Calculated properties

formula & symmetry & functional & real part ε$_{1}$ of the complex permittivity for 633 nm light & imaginary permittivity ε″ at 633 nm \\
\hline
orthorhombic Mg$_{5}$Rh$_{6}$Si & Cmmm & r2SCAN meta-GGA & -3.7 & 16 \\
monoclinic Ag$_{2}$AuAl & C2/m & r2SCAN meta-GGA & -11 & 13 \\
PtSi2 & Cmce & r2SCAN meta-GGA & 6.5 & 14 \\
NbFeRh6 & P4/mmm & r2SCAN meta-GGA & -5.1 & 48 \\
tetragonal MoSi$_{2}$ & - & r2SCAN meta-GGA & 23 & 6.9 \\
Y2MgZn & P4/mmm & r2SCAN meta-GGA & -1.7 & 19 \\
orthorhombic NdOs$_{2}$B$_{2}$ & Fddd & r2SCAN meta-GGA & 5.6 & 25 \\
rhombohedral Rh$_{2}$IrIn$_{4}$ & R$\bar{3}$m & r2SCAN meta-GGA & -5.0 & 18 \\
tetragonal Ca$_{2}$MgRh$_{4}$Ge$_{3}$ & P$\bar{4}$m2 & r2SCAN meta-GGA & -3.8 & 19 \\
monoclinic La$_{5}$Ga$_{4}$ & C2/m & r2SCAN meta-GGA & -3.4 & 23 \\
La6P2NSe3 & C2/m & r²SCAN+rVV10 & 4.2 & 0.92 \\
hexagonal ScCu$_{2}$Zn & P6$_{3}$/mmc & r2SCAN meta-GGA & -1.0 & 11 \\
rhombohedral Y$_{2}$Mg$_{2}$In & R$\bar{3}$m & r2SCAN meta-GGA & -4.0 & 13 \\
tetragonal WPt$_{6}$Ag & P4/mmm & r2SCAN meta-GGA & -5.2 & 53 \\
orthorhombic NiPd$_{3}$Te$_{2}$ & Ibam & r2SCAN meta-GGA & -4.3 & 12 \\
Ta2PdSe4S2 & C2/m & r²SCAN+rVV10 & 11 & 8.0 \\
rhombohedral Ca$_{4}$RhPd$_{2}$ & R$\bar{3}$m & r2SCAN meta-GGA & -9.2 & 13 \\
orthorhombic Ta$_{5}$Nb & Cmmm & r2SCAN meta-GGA & -4.0 & 7.2 \\
tetragonal LaNi$_{9}$Si$_{4}$ & I4/mcm & r2SCAN meta-GGA & -1.9 & 14 \\
hexagonal Ir$_{2}$B & P6$_{3}$/mmc & r2SCAN meta-GGA & -0.12 & 23 \\
BiGe2Te4 & Cmcm & r²SCAN+rVV10 & -7.6 & 39 \\
tetragonal TiAs$_{2}$ & I4/mcm & r2SCAN meta-GGA & 19 & 28 \\
tetragonal Y$_{2}$Au$_{2}$Zn & P4/mbm & r2SCAN meta-GGA & -7.7 & 10 \\
Ti3AuN & Cmcm & r2SCAN meta-GGA & -1.0 & 24 \\